First-principles data

crystal  symmetry  system  functional  remark  result
Al$_{3}$O$_{3}$N  R$\bar{3}$m, rhombohedral  N self-interstitial  r²SCAN with HSE06 band edges  further charges may be stable  unpaired electrons (charge +3) 0.00; unpaired electrons (charge +2) 1; unpaired electrons (charge +1) 2; unpaired electrons (charge 0) 1; unpaired electrons (charge -1) 0.00; unpaired electrons (charge -3) 0.00
cubic ZnS(110) on tetragonal Si$_{3}$Ge(112) [diamond structure (110)], coincidence cell 4  -  -  r²SCAN+rVV10  -  work of separation 1.36 J/m²; shortest distance across 2.16 Å; interface dipole -0.42 eV
FeTi(PO4)2  P21/m  -  r²SCAN+U  -  largest spin moment within a sphere 3.38 μB
SrLaScO$_{4}$  Cmc2$_{1}$, orthorhombic  -  r2SCAN  -  field gradient Vzz (Sr) 6.15 ×10²¹ V/m²; field gradient's asymmetry (Sr) 0.95; quadrupole coupling size (Sr) 45.4 MHz; highest NQR line (Sr) 6.97 MHz; field gradient Vzz (La) -14.6 ×10²¹ V/m²; field gradient's asymmetry (La) 0.36
C$_{11}$H$_{15}$NO  P$\bar{1}$, triclinic  -  r²SCAN+rVV10  -  mean Bader basin volume (C) 9.9 Å³; mean Bader basin volume (H) 6.4 Å³; mean Bader basin volume (O) 16.8 Å³; mean Bader basin volume (N) 14.1 Å³
Cd$_{2}$ZnS$_{3}$(010) slab  Cmc2$_{1}$, orthorhombic  -  r2SCAN  -  surface ionization energy 6.19 eV
Ca4GeSe5  I4  -  r²SCAN+rVV10 and r²SCAN  signs depend on the cell's orientation  piezoelectric strain coefficient (d14) 6.5 pC/N; piezoelectric strain coefficient (d15) -19.4 pC/N; piezoelectric strain coefficient (d31) -1.3 pC/N; piezoelectric strain coefficient (d33) -1.2 pC/N
Nb$_{5}$Al$_{2}$C$_{3}$  R$\bar{3}$m, rhombohedral  -  linear response in r²SCAN  -  electron-phonon coupling λ 0.35
BiPt$_{2}$Te$_{3}$  P$\bar{3}$m1, trigonal  -  r²SCAN+rVV10  -  reflectance (450 nm) 59 %; reflectance (550 nm) 58 %; reflectance (633 nm) 57 %; reflectance (650 nm) 57 %
MgZnGe$_{2}$As$_{4}$  I$\bar{4}$, tetragonal  -  PET-OMat-S (machine-learned potential)  -  volume 24.6 Å³ per atom
Ba$_{2}$SnGe  P2$_{1}$/m, monoclinic  Sn-119 Mossbauer data  r2SCAN  -  isomer shift against CaSnO3 or SnO2 (Sn) 2.00 mm/s; quadrupole splitting (Sn) 1.87 mm/s; field gradient Vzz (Sn) -20.7 ×10²¹ V/m²; field gradient's asymmetry (Sn) 0.74
wakefieldite (YVO$_{4}$)  -  -  r2SCAN  -  electron self-trapping energy 0.39 eV; depth of the self-trapped electron's level 1.28 eV; self-trapping energy of an electron on a metal or metalloid 0.39 eV